When CePt (Cmcm, #63) is calculated with r2SCAN meta-GGA, the density of states at the Fermi level is 1.84 per eV per atom.
When TaCu2Zn (P4mm) is calculated with r2SCAN meta-GGA, the Zn quadrupolar coupling constant CQ (absolute value) is 5.21 MHz and the highest zero-field quadrupole resonance frequency of the Zn nuclei is 1.56 MHz.
When Br2C4F6Te (C2/c, #15) (at 3 GPa) is calculated with r2SCAN+D3(BJ), the conduction-band effective mass is 2.74 m_0.
We ran r2SCAN+rVV10 on ordered Sn0.5Si0.5C3 (Amm2, #38) (under uniaxial strain of +2% in the [010] direction) (remark: doubtful: the k-mesh, or the interpolation on it, may be too coarse) and found that its reflectance (589 nm) is 12.47 %, its RI at 589 nm is 1.506 and its 589 nm extinction coefficient is 0.776.